| compound | symmetry | system | method | result |
|---|---|---|---|---|
| ErRhGa | Pnma | - | DFT-r2SCAN | energy above hull 0.0 meV/atom; states at Fermi level 0.53 per eV per atom; unenhanced Sommerfeld coefficient 3.78 mJ/(mol K²); density 10.28 g/cm³ |
| HfTi3Bi2P2 | P3m1 | (11-20) face, thickness t = 3.7 Å | PBEsol+DMFT | electronic heat capacity coefficient γ 19.096 mJ/(mol K²) |
| MgCd3As8 | C222 | - | PET-OMAD-S (machine-learned potential) | mean linear thermal expansion coefficient at 300 K 6.445 10⁻⁶/K; mean Grüneisen parameter at 300 K 0.464; heat capacity at constant pressure at 300 K 285.5 J/(mol K); entropy at 298.15 K 469.8 J/(mol K) |
| Ca6NbO8 | Fm-3m | - | DFT-r2SCAN | isochoric heat capacity (50 K) 27 J/(mol K); isochoric heat capacity (100 K) 117 J/(mol K); isochoric heat capacity (200 K) 253 J/(mol K); isochoric heat capacity (298 K) 309 J/(mol K); isochoric heat capacity (600 K) 356 J/(mol K); isochoric heat capacity (1000 K) 368 J/(mol K) |
| NbPd6Au2 | Immm | - | PBEsol+DMFT | electronic heat capacity coefficient γ 8.469 mJ/(mol K²) |
| Hf3Ti3Ge2Si | P-62m | - | PBEsol+DMFT | electronic heat capacity coefficient γ 11.610 mJ/(mol K²) |
| Co2Pd2Ni3 | R3m | - | PBEsol+DMFT | electronic heat capacity coefficient γ 147.00 mJ/(mol K²) |
| Cs2YbCl4 | I4/mmm | - | r2SCAN+rVV10 | vibrational entropy (50 K) 76.3 J/(mol K); vibrational entropy (100 K) 161.7 J/(mol K); vibrational entropy (200 K) 268.8 J/(mol K); vibrational entropy (298 K) 335.3 J/(mol K); vibrational entropy (600 K) 455.7 J/(mol K); vibrational entropy (1000 K) 544.6 J/(mol K) |
| AlB3P4 | Cm | - | DFT-r2SCAN | mean linear thermal expansion coefficient at 300 K 3.035 10⁻⁶/K; mean Grüneisen parameter at 300 K 0.604; heat capacity at constant pressure at 300 K 134.80 J/(mol K); entropy at 298.15 K 105.52 J/(mol K) |
| Ca2Rh3Au | R-3m | - | DFT-r2SCAN | energy above hull 1 meV/atom; cohesive energy 4.51 eV/atom; states at Fermi level 0.59 per eV per atom; unenhanced Sommerfeld coefficient 8.28 mJ/(mol K²); density 8.83 g/cm³; formation energy with spin-orbit coupling -0.536 eV/atom |
| Mg2ZnN2 | I4/mmm | - | DFT-r2SCAN | isochoric heat capacity (50 K) 11.0 J/(mol K); isochoric heat capacity (100 K) 36.5 J/(mol K); isochoric heat capacity (200 K) 77.0 J/(mol K); isochoric heat capacity (298 K) 96.5 J/(mol K); isochoric heat capacity (600 K) 116.0 J/(mol K); isochoric heat capacity (1000 K) 121.5 J/(mol K) |
| RhPd4Zn5 | P4/mmm | +2% axial strain in the [001] direction | PBEsol+DMFT | electronic heat capacity coefficient γ 7.29 mJ/(mol K²) |
| BaAu | Pnma | - | DFT-r2SCAN | energy above hull 0.0 meV/atom; cohesive energy 3.52 eV/atom; states at Fermi level 0.64 per eV per atom; unenhanced Sommerfeld coefficient 3.00 mJ/(mol K²); density 8.29 g/cm³; formation energy with spin-orbit coupling -0.779 eV/atom |
| Mg2CoAl | P6_3/mmc | - | PBEsol+DMFT | electronic heat capacity coefficient γ 10.872 mJ/(mol K²) |
| NiPtCuAl | Pmmm | - | PBEsol+DMFT | electronic heat capacity coefficient γ 2.888 mJ/(mol K²) |
| Ag2AuZn | I4/mmm | - | DFT-r2SCAN | energy above hull 11 meV/atom; cohesive energy 2.77 eV/atom; states at Fermi level 0.28 per eV per atom; unenhanced Sommerfeld coefficient 2.60 mJ/(mol K²); density 12.06 g/cm³; formation energy with spin-orbit coupling -0.119 eV/atom |